1. SbAs7O20 (#1): r²SCAN+rVV10 unit cell volume 350.6 Å³, number of atoms in the cell 28
2. SnNb2O7 (#15): r²SCAN+rVV10 volume of the conventional unit cell (40 atoms) 477.6 Å³, volume per atom 11.94 Å³
3. TiW2N (#129): HSE06 (remark: doubtful: the cell isn't fully relaxed) cell volume (8 atoms) 102.6 Å³
4. L12 TiZn3 (Pm-3m): PBEsol volume of the conventional unit cell 57.47 Å³, number of atoms in the cell 4
5. SnB2TiO6 (R-3): r2SCAN unit cell volume (hexagonal axes) 333.8 Å³, number of atoms in the cell 30
6. RbBrF2 (P63/mmc): LDA unit cell volume (8 atoms) 195.7 Å³, volume per atom 24.46 Å³
7. Tm2GeTe4 (P2/c): r²SCAN+rVV10 cell volume (14 atoms) 440.3 Å³, volume per atom 31.45 Å³
8. Cu2HgSiSeS2Te (Cm): HSE06 unit cell volume 359.6 Å³, number of atoms in the cell 16
9. WC-type TaC: r2SCAN unit cell volume (Z = 1) 23.09 Å³
10. AlZr2Ti (#123): WC cell volume V 77.29 Å³, number of formula units Z 1, volume per atom 19.32 Å³
11. TiBiAl2O6 (R3): PBEsol conventional cell volume (hexagonal axes) 309.1 Å³, number of formula units Z 3, volume per atom 10.30 Å³
12. TiO2 (#181): GFN1-xTB (tight binding) unit-cell volume 153.2 Å³, number of formula units Z 3
13. ZrW3Zn (#129): r2SCAN volume of the conventional unit cell (Z = 4) 338.2 Å³
14. Cs4Ga3BSe12 (#1): SevenNet-0 (machine-learned potential) cell volume 689.8 Å³, number of formula units Z 1
15. Ti3VAl2C2 (#156): r²SCAN+D3(BJ)-ATM+SOC unit cell volume 105.2 Å³, number of atoms in the cell 8
16. W2ZnSe4 (#227): HSE06 volume of the conventional unit cell (56 atoms) 1167 Å³
17. Ba2Sr3GaAl5 (#187): r2SCAN cell volume V 328.8 Å³, number of formula units Z 1, volume per atom 29.89 Å³
18. δ-AuSn: PBE conventional cell volume (4 atoms) 96.29 Å³
19. Li2HgSnSeTe3 (Cm): PBEsol cell volume V (16 atoms) 482.8 Å³
20. BaTiSb2 (#63): AM05 volume of the conventional unit cell 490.3 Å³, number of atoms in the cell 16
21. TiTeS (#11): r²SCAN+rVV10 unit cell volume 146.0 Å³, number of formula units Z 2, volume per atom 24.34 Å³
22. GaSb (I-4m2): r2SCAN cell volume V (Z = 2) 93.63 Å³
23. HfGeF8 (P6222): r²SCAN+rVV10 volume of the unit cell (30 atoms) 411.3 Å³, volume per atom 13.71 Å³
24. K5SeCl3 (#189): MACE-MPA-0+D3(BJ) (machine-learned potential) unit cell volume (9 atoms) 376.7 Å³